{"formula": "orthorhombic MnCoSi", "sg": "Pnma", "xc": "r²SCAN", "vibrational free energy (50 K) [meV/atom]": 48, "vibrational free energy (100 K) [meV/atom]": 47, "vibrational free energy (200 K) [meV/atom]": 36, "vibrational free energy (298 K) [meV/atom]": 17, "vibrational free energy (600 K) [meV/atom]": -84, "vibrational free energy (1000 K) [meV/atom]": -275}
{"formula": "Mn2Ti3O8", "sg": "C2/m", "xc": "r2SCAN+U", "vibrational free energy (50 K) [meV/atom]": 68, "vibrational free energy (100 K) [meV/atom]": 66, "vibrational free energy (200 K) [meV/atom]": 58, "vibrational free energy (298 K) [meV/atom]": 43, "vibrational free energy (600 K) [meV/atom]": -39, "vibrational free energy (1000 K) [meV/atom]": -204}
{"formula": "YTiO3", "sg": "Cc", "xc": "r2SCAN+U", "vibrational free energy (50 K) [meV/atom]": 64, "vibrational free energy (100 K) [meV/atom]": 63, "vibrational free energy (200 K) [meV/atom]": 55, "vibrational free energy (298 K) [meV/atom]": 40, "vibrational free energy (600 K) [meV/atom]": -43, "vibrational free energy (1000 K) [meV/atom]": -209}
{"formula": "NaGeO(AsO4)", "sg": "C2/c", "xc": "r²SCAN", "vibrational free energy (50 K) [meV/atom]": 75, "vibrational free energy (100 K) [meV/atom]": 74, "vibrational free energy (200 K) [meV/atom]": 66, "vibrational free energy (298 K) [meV/atom]": 52, "vibrational free energy (600 K) [meV/atom]": -28, "vibrational free energy (1000 K) [meV/atom]": -187}
{"formula": "CdP2", "sg": "I4122", "xc": "r²SCAN", "vibrational free energy (50 K) [meV/atom]": 42, "vibrational free energy (100 K) [meV/atom]": 38, "vibrational free energy (200 K) [meV/atom]": 21, "vibrational free energy (298 K) [meV/atom]": -6, "vibrational free energy (600 K) [meV/atom]": -128, "vibrational free energy (1000 K) [meV/atom]": -347}
{"formula": "La2Rh3Si5", "sg": "Ibam", "xc": "r²SCAN", "vibrational free energy (50 K) [meV/atom]": 38, "vibrational free energy (100 K) [meV/atom]": 35, "vibrational free energy (200 K) [meV/atom]": 20, "vibrational free energy (298 K) [meV/atom]": -5, "vibrational free energy (600 K) [meV/atom]": -125, "vibrational free energy (1000 K) [meV/atom]": -343}
{"formula": "stannite CuZn2InS4", "xc": "r²SCAN", "vibrational free energy (50 K) [meV/atom]": 37, "vibrational free energy (100 K) [meV/atom]": 33, "vibrational free energy (200 K) [meV/atom]": 16, "vibrational free energy (298 K) [meV/atom]": -11, "vibrational free energy (600 K) [meV/atom]": -137, "vibrational free energy (1000 K) [meV/atom]": -363}
{"formula": "BaPd2As2", "sg": "I4/mmm", "xc": "r²SCAN", "vibrational free energy (50 K) [meV/atom]": 22, "vibrational free energy (100 K) [meV/atom]": 16, "vibrational free energy (200 K) [meV/atom]": -9, "vibrational free energy (298 K) [meV/atom]": -46, "vibrational free energy (600 K) [meV/atom]": -203, "vibrational free energy (1000 K) [meV/atom]": -472}
{"formula": "EuI2", "sg": "Pnma", "xc": "r2SCAN+rVV10", "vibrational free energy (50 K) [meV/atom]": 12, "vibrational free energy (100 K) [meV/atom]": 1, "vibrational free energy (200 K) [meV/atom]": -35, "vibrational free energy (298 K) [meV/atom]": -84, "vibrational free energy (600 K) [meV/atom]": -278, "vibrational free energy (1000 K) [meV/atom]": -596}
{"formula": "perovskite RbMnF3", "sg": "Pm-3m", "xc": "r2SCAN+U", "vibrational free energy (50 K) [meV/atom]": 36, "vibrational free energy (100 K) [meV/atom]": 33, "vibrational free energy (200 K) [meV/atom]": 15, "vibrational free energy (298 K) [meV/atom]": -12, "vibrational free energy (600 K) [meV/atom]": -139, "vibrational free energy (1000 K) [meV/atom]": -366}
{"formula": "RbNaO", "sg": "P4/nmm", "xc": "r²SCAN", "vibrational free energy (50 K) [meV/atom]": 33, "vibrational free energy (100 K) [meV/atom]": 29, "vibrational free energy (200 K) [meV/atom]": 10, "vibrational free energy (298 K) [meV/atom]": -20, "vibrational free energy (600 K) [meV/atom]": -153, "vibrational free energy (1000 K) [meV/atom]": -389}
{"formula": "cubic Si3N4", "xc": "r²SCAN", "vibrational free energy (50 K) [meV/atom]": 114, "vibrational free energy (100 K) [meV/atom]": 114, "vibrational free energy (200 K) [meV/atom]": 112, "vibrational free energy (298 K) [meV/atom]": 107, "vibrational free energy (600 K) [meV/atom]": 64, "vibrational free energy (1000 K) [meV/atom]": -41}
{"formula": "FeGaIrO6", "sg": "P-31c", "xc": "r2SCAN+U", "vibrational free energy (50 K) [meV/atom]": 71, "vibrational free energy (100 K) [meV/atom]": 70, "vibrational free energy (200 K) [meV/atom]": 62, "vibrational free energy (298 K) [meV/atom]": 48, "vibrational free energy (600 K) [meV/atom]": -31, "vibrational free energy (1000 K) [meV/atom]": -191}
{"formula": "LaCr(PO4)2", "sg": "P-3", "xc": "r2SCAN+U", "vibrational free energy (50 K) [meV/atom]": 91, "vibrational free energy (100 K) [meV/atom]": 89, "vibrational free energy (200 K) [meV/atom]": 81, "vibrational free energy (298 K) [meV/atom]": 67, "vibrational free energy (600 K) [meV/atom]": -8, "vibrational free energy (1000 K) [meV/atom]": -159}
{"formula": "Sr4Cr3O9", "sg": "P1", "xc": "r2SCAN+U", "vibrational free energy (50 K) [meV/atom]": 60, "vibrational free energy (100 K) [meV/atom]": 58, "vibrational free energy (200 K) [meV/atom]": 48, "vibrational free energy (298 K) [meV/atom]": 30, "vibrational free energy (600 K) [meV/atom]": -62, "vibrational free energy (1000 K) [meV/atom]": -241}
{"formula": "Rb2MnBr4", "sg": "I4/mmm", "xc": "r2SCAN+U+rVV10", "vibrational free energy (50 K) [meV/atom]": 14, "vibrational free energy (100 K) [meV/atom]": 4, "vibrational free energy (200 K) [meV/atom]": -31, "vibrational free energy (298 K) [meV/atom]": -77, "vibrational free energy (600 K) [meV/atom]": -265, "vibrational free energy (1000 K) [meV/atom]": -575}
{"formula": "CaZrO3", "sg": "Cmcm", "xc": "r²SCAN", "vibrational free energy (50 K) [meV/atom]": 62, "vibrational free energy (100 K) [meV/atom]": 61, "vibrational free energy (200 K) [meV/atom]": 52, "vibrational free energy (298 K) [meV/atom]": 36, "vibrational free energy (600 K) [meV/atom]": -50, "vibrational free energy (1000 K) [meV/atom]": -221}
{"formula": "Cu2Al2Te3S", "sg": "C2", "xc": "r2SCAN+rVV10", "vibrational free energy (50 K) [meV/atom]": 33, "vibrational free energy (100 K) [meV/atom]": 28, "vibrational free energy (200 K) [meV/atom]": 8, "vibrational free energy (298 K) [meV/atom]": -23, "vibrational free energy (600 K) [meV/atom]": -160, "vibrational free energy (1000 K) [meV/atom]": -401}
{"formula": "FrZnI3", "sg": "Cmc21", "xc": "r2SCAN+rVV10", "vibrational free energy (50 K) [meV/atom]": 11, "vibrational free energy (100 K) [meV/atom]": -2, "vibrational free energy (200 K) [meV/atom]": -42, "vibrational free energy (298 K) [meV/atom]": -94, "vibrational free energy (600 K) [meV/atom]": -299, "vibrational free energy (1000 K) [meV/atom]": -631}
{"formula": "AlSe", "sg": "C2/m", "xc": "r2SCAN+rVV10", "vibrational free energy (50 K) [meV/atom]": 39, "vibrational free energy (100 K) [meV/atom]": 36, "vibrational free energy (200 K) [meV/atom]": 19, "vibrational free energy (298 K) [meV/atom]": -8, "vibrational free energy (600 K) [meV/atom]": -131, "vibrational free energy (1000 K) [meV/atom]": -353}
{"formula": "Sn2P2S6", "sg": "P21/c", "xc": "r²SCAN", "vibrational free energy (50 K) [meV/atom]": 42, "vibrational free energy (100 K) [meV/atom]": 38, "vibrational free energy (200 K) [meV/atom]": 18, "vibrational free energy (298 K) [meV/atom]": -10, "vibrational free energy (600 K) [meV/atom]": -138, "vibrational free energy (1000 K) [meV/atom]": -366}
{"formula": "ErMoO4F", "sg": "P21/c", "xc": "r²SCAN", "vibrational free energy (50 K) [meV/atom]": 67, "vibrational free energy (100 K) [meV/atom]": 65, "vibrational free energy (200 K) [meV/atom]": 54, "vibrational free energy (298 K) [meV/atom]": 36, "vibrational free energy (600 K) [meV/atom]": -57, "vibrational free energy (1000 K) [meV/atom]": -235}
{"formula": "BiGeSbO6", "sg": "P-31c", "xc": "r²SCAN", "vibrational free energy (50 K) [meV/atom]": 69, "vibrational free energy (100 K) [meV/atom]": 67, "vibrational free energy (200 K) [meV/atom]": 58, "vibrational free energy (298 K) [meV/atom]": 41, "vibrational free energy (600 K) [meV/atom]": -44, "vibrational free energy (1000 K) [meV/atom]": -213}
{"formula": "Mg3Nb2O8", "sg": "C2/m", "xc": "r²SCAN", "vibrational free energy (50 K) [meV/atom]": 73, "vibrational free energy (100 K) [meV/atom]": 72, "vibrational free energy (200 K) [meV/atom]": 65, "vibrational free energy (298 K) [meV/atom]": 52, "vibrational free energy (600 K) [meV/atom]": -26, "vibrational free energy (1000 K) [meV/atom]": -183}
{"formula": "Rb2CuV2O4(PO4)2", "sg": "P21/c", "xc": "r²SCAN", "vibrational free energy (50 K) [meV/atom]": 80, "vibrational free energy (100 K) [meV/atom]": 77, "vibrational free energy (200 K) [meV/atom]": 66, "vibrational free energy (298 K) [meV/atom]": 47, "vibrational free energy (600 K) [meV/atom]": -44, "vibrational free energy (1000 K) [meV/atom]": -216}
{"formula": "Mn2VO5", "sg": "C2/c", "xc": "r2SCAN+U", "vibrational free energy (50 K) [meV/atom]": 68, "vibrational free energy (100 K) [meV/atom]": 67, "vibrational free energy (200 K) [meV/atom]": 57, "vibrational free energy (298 K) [meV/atom]": 41, "vibrational free energy (600 K) [meV/atom]": -46, "vibrational free energy (1000 K) [meV/atom]": -216}
{"formula": "SrHfN2", "sg": "P4/nmm", "xc": "r²SCAN", "vibrational free energy (50 K) [meV/atom]": 56, "vibrational free energy (100 K) [meV/atom]": 53, "vibrational free energy (200 K) [meV/atom]": 40, "vibrational free energy (298 K) [meV/atom]": 18, "vibrational free energy (600 K) [meV/atom]": -88, "vibrational free energy (1000 K) [meV/atom]": -284}
{"formula": "HfFeRuGe", "sg": "F-43m", "xc": "r²SCAN", "vibrational free energy (50 K) [meV/atom]": 35, "vibrational free energy (100 K) [meV/atom]": 32, "vibrational free energy (200 K) [meV/atom]": 17, "vibrational free energy (298 K) [meV/atom]": -8, "vibrational free energy (600 K) [meV/atom]": -130, "vibrational free energy (1000 K) [meV/atom]": -349}
{"formula": "Na3GeTe3", "sg": "P21/c", "xc": "r2SCAN+rVV10", "vibrational free energy (50 K) [meV/atom]": 19, "vibrational free energy (100 K) [meV/atom]": 11, "vibrational free energy (200 K) [meV/atom]": -18, "vibrational free energy (298 K) [meV/atom]": -60, "vibrational free energy (600 K) [meV/atom]": -231, "vibrational free energy (1000 K) [meV/atom]": -517}
{"formula": "DyPtSb", "sg": "F-43m", "xc": "r²SCAN", "vibrational free energy (50 K) [meV/atom]": 21, "vibrational free energy (100 K) [meV/atom]": 15, "vibrational free energy (200 K) [meV/atom]": -11, "vibrational free energy (298 K) [meV/atom]": -48, "vibrational free energy (600 K) [meV/atom]": -207, "vibrational free energy (1000 K) [meV/atom]": -477}
{"formula": "NiCr5S8", "sg": "P2/m", "xc": "r²SCAN", "vibrational free energy (50 K) [meV/atom]": 44, "vibrational free energy (100 K) [meV/atom]": 43, "vibrational free energy (200 K) [meV/atom]": 31, "vibrational free energy (298 K) [meV/atom]": 10, "vibrational free energy (600 K) [meV/atom]": -95, "vibrational free energy (1000 K) [meV/atom]": -293}
{"formula": "K2ZrGe2O7", "sg": "C2/c", "xc": "r²SCAN", "vibrational free energy (50 K) [meV/atom]": 64, "vibrational free energy (100 K) [meV/atom]": 62, "vibrational free energy (200 K) [meV/atom]": 51, "vibrational free energy (298 K) [meV/atom]": 31, "vibrational free energy (600 K) [meV/atom]": -65, "vibrational free energy (1000 K) [meV/atom]": -247}